Simulation summary

Nb$_{2}$Ta$_{3}$C$_{5}$ (#71) | PET-OMat-S (machine-learned potential) | conventional cell volume: 226.2 Å³ | number of formula units Z: 2
MgK2SnS4 (P-42m) | LDA | unit cell volume: 229.0 Å³ | number of atoms in the cell: 8 | volume per atom: 28.63 Å³
Sr2Cu2CdO2S2 (I4/mmm) | MACE-MPA-0 (machine-learned potential) | cell volume: 316.2 Å³ | number of formula units Z: 2
PbNiRbF$_{7}$ (#63) | PBE+U | volume of the unit cell (40 atoms): 630.8 Å³ | volume per atom: 15.77 Å³
WO$_{3}$ (#113) | r2SCAN+U | unit cell volume (Z = 10): 571.6 Å³ | volume per atom: 14.29 Å³
Be$_{2}$CsI$_{5}$ (#5) | HSE12+SOC | cell volume: 637.9 Å³ | number of formula units Z: 2 | volume per atom: 39.87 Å³
TaTiGe$_{2}$ (#99) | PET-MAD-S 1.6 (machine-learned potential) | unit cell volume: 66.41 Å³ | number of atoms in the cell: 4
AlCa$_{2}$C$_{4}$ (#139) | rMS-RPBEl | cell volume V: 206.4 Å³ | number of atoms in the cell: 14 | volume per atom: 14.74 Å³
Al$_{2}$MgTe$_{4}$ (#166) | rev-vdW-DF2 | unit cell volume (hexagonal axes): 655.4 Å³ | number of atoms in the cell: 21 | volume per atom: 31.21 Å³
CoMo (#123) | PBEsol | volume of the conventional unit cell: 25.00 Å³ | number of atoms in the cell: 2 | volume per atom: 12.50 Å³
AgCu$_{3}$I$_{4}$ (#215) | LDA | unit cell volume (8 atoms): 220.6 Å³
CsRb2Ag3BiSb (R3m) | PBEsol+D3 | unit cell volume (hexagonal axes): 781.5 Å³ | number of atoms in the cell: 24 | volume per atom: 32.56 Å³